Calculated properties

At the DFT-r2SCAN level, Ti$_{3}$Ni [P4$_{2}$/nbc, No. 133] shows a volume of the conventional unit cell (32 atoms) of 493.1 Å³ and a volume per atom of 15.41 Å³. At the DFT-r2SCAN level, Ca$_{6}$SiGeN$_{2}$ [Fm$\bar{3}$m, No. 225] shows a volume of the conventional unit cell of 877.7 Å³ and a number of atoms in the cell of 40. According to r²SCAN+rVV10, Rb$_{2}$Gd$_{2}$Sb$_{2}$Se$_{9}$ [C2/m, No. 12] has a unit cell volume of 3470 Å³ and a number of atoms in the cell of 120. According to DFT (LDA), TiRu2In [Fm-3m] has a cell volume (16 atoms) of 237.5 Å³.